Calculated properties

L21 Pd2ZrIn
functional: DFT (PBE)
unit cell volume (16 atoms): 291.0 Å³

orthorhombic Ir3Fe3Cu2 [Cmmm]
functional: DFT (PBEsol)
cell volume V: 198.8 Å³
number of atoms in the cell: 16
volume per atom: 12.43 Å³

orthorhombic HfFeP [Pnma]
functional: DFT (PBE)
conventional cell volume: 164.0 Å³
number of formula units Z: 4

Cu3Hg2Be2Ga3Te10 [C2]
functional: r²SCAN+rVV10
unit cell volume (Z = 2): 1093 Å³